Computed values

crystal, space group, theory, remark, result, observed
SrAuGe, "Pmmm, No. 47", r2SCAN, -, electric field gradient Vzz at Ge 3.55 ×10²¹ V/m²; magnitude of CQ(Ge) 16.8 MHz; Ge NQR frequency ν_NQR (highest line) 2.78 MHz, -
Bi2Se2Te, "Immm, No. 71", r²SCAN+D3(BJ), -, volumetric mass density 6.977 g/cc; mean NN distance 2.960 Å; lattice parameter along the a axis 4.265 Å; b-axis lattice constant 5.834 Å; c 13.46 Å; shortest Bi nearest-neighbor distance 2.926 Å, "Bi2Se2Te (skippenite, R-3m): density 7.94 g/cm³ (calculated from X-ray cell)"
monoclinic AgCNS, -, r2SCAN, doubtful: it relaxed to a cell whose proportions differ from the given one's by over 8%, total (electronic + ionic) dielectric constant 10.9, -
glassy In0.66Sn0.23Zr0.11O1.67, -, r²SCAN+rVV10, a learned potential made the glass, optical dielectric constant 4.40; εs 17.7, -